crystal; symmetry; case; theory; remark; result
zinc-blende AlAs; F-43m; C on As's site next to a vacancy of Al; HSE; "C_As–v_Al(0) can rearrange into a lower defect; C_As–v_Al can rearrange into a lower defect"; "(0/-) charge transition level above the VBM 0.37 eV; (0/-) charge transition level below the CBM 1.72 eV"
ordered Cd0.75Zn0.25O; Pmn2_1; V(Cd) center, at (0, 0.16, 0), Wyckoff 2a; HSE; further charges may be stable; "(2+/-) charge transition level above the VBM 0.75 eV; (2+/-) charge transition level below the CBM 0.55 eV; (-/2-) charge transition level above the VBM 0.90 eV; (-/2-) charge transition level below the CBM 0.40 eV"